Simulation summary

FeRu3Pt4 (I4/mmm)
functional: PBEsol
remark: not the ground state; doubtful
cell volume V: 223.9 Å³
number of atoms in the cell: 16

CNRuTa (P-6, no. 174)
functional: r2SCAN
cell volume V (12 atoms): 134.5 Å³

ordered Mg0.5Zn0.5Pt3 (Fm-3m, no. 225)
functional: HISS
cell volume V (32 atoms): 471.1 Å³

TaMo7 (Immm)
functional: r2SCAN
cell volume V (Z = 2): 254.4 Å³
volume per atom: 15.90 Å³

PtInAl (F-43m)
functional: PBE
cell volume V: 241.5 Å³
number of formula units Z: 4

Al4As3Sb (I-42m, no. 121)
functional: GFN1-xTB (tight binding)
cell volume V: 360.9 Å³
number of formula units Z: 2
volume per atom: 22.55 Å³

MgO2 (Pa-3, no. 205)
functional: HISS
cell volume V (Z = 4): 111.4 Å³
volume per atom: 9.281 Å³

TiZr2Se3S3 (P1)
functional: rVV10
cell volume V: 211.9 Å³
number of atoms in the cell: 9

AcNaSSb2 (P4/nmm, no. 129)
functional: r2SCAN+rVV10
cell volume V: 268.8 Å³
number of formula units Z: 2

monoclinic O2Zr
functional: vdW-DF3-opt2
cell volume V (12 atoms): 141.1 Å³

MgO6P2 (C2/m, no. 12)
functional: HSE06
cell volume V: 205.5 Å³
number of formula units Z: 2

F6RbW (R-3, no. 148)
functional: r2SCAN
cell volume V (hexagonal axes): 385.2 Å³
number of formula units Z: 3

MgPbSeTe (R3m, no. 160)
functional: PET-OMAD-S (machine-learned potential)
cell volume V (hexagonal axes, Z = 3): 322.4 Å³

In3Al2GaN6 (Cm)
functional: PET-MAD-S 1.6+D3(BJ) (machine-learned potential)
cell volume V (24 atoms): 308.8 Å³

B2GaN4Sc (I-4m2, no. 119)
functional: r2SCAN
cell volume V: 166.3 Å³
number of formula units Z: 2
volume per atom: 10.39 Å³

Ba2HfTiRh2As4 (C222)
functional: r2SCAN+SOC
cell volume V: 458.2 Å³
number of formula units Z: 2

ordered Ga0.75Al0.25As (R3m, no. 160)
functional: GFN1-xTB (tight binding)
cell volume V (hexagonal axes, 24 atoms): 562.4 Å³

CrCs2CuF6 (Fm-3m, no. 225)
functional: r2SCAN+U
cell volume V: 626.8 Å³
number of formula units Z: 4

CHfMo (P3m1, no. 156)
functional: LDA
cell volume V (Z = 1): 40.55 Å³

Ta (Im-3m, no. 229)
functional: PET-OMAD-S (machine-learned potential)
cell volume V (2 atoms): 35.33 Å³
volume per atom: 17.66 Å³

Ga2NbPd2Zr (Pm, no. 6)
functional: r2SCAN+D3(BJ)
cell volume V: 95.53 Å³
number of atoms in the cell: 6

BaGaPt4 (F-43m, no. 216)
functional: optB86b-vdW
cell volume V: 463.7 Å³
number of formula units Z: 4

CuZn6 (Fm-3m)
functional: PBEsol
cell volume V (28 atoms): 406.4 Å³
volume per atom: 14.51 Å³

AgCo6Sc12 (Im-3, no. 204)
functional: r2SCAN
cell volume V: 718.2 Å³
number of atoms in the cell: 38

AsCsN2 (Fd-3m, no. 227)
functional: LDA
cell volume V: 528.1 Å³
number of formula units Z: 8

Co2MnPt3 (Pmm2, no. 25)
functional: r2SCAN
cell volume V (6 atoms): 84.13 Å³

beta-ClCs
functional: LDA
cell volume V (Z = 4): 310.4 Å³
volume per atom: 38.80 Å³

AgCu2Ni (P-3m1, no. 164)
functional: EAM (force field)
cell volume V (Z = 1): 53.44 Å³

AuCdSi (Fmmm, no. 69)
functional: PBEsol
cell volume V: 441.4 Å³
number of formula units Z: 8

FeNbO6PbSr (F-43m, no. 216)
functional: PET-OMat-S (machine-learned potential)
remark: not the ground state
cell volume V: 506.2 Å³
number of formula units Z: 4

Cu2SiSe3 (Cc)
functional: r2SCAN
cell volume V: 496.4 Å³
number of formula units Z: 4

FeMoO6Sr2 (C2/m, no. 12)
functional: r2SCAN+U
cell volume V: 250.2 Å³
number of atoms in the cell: 20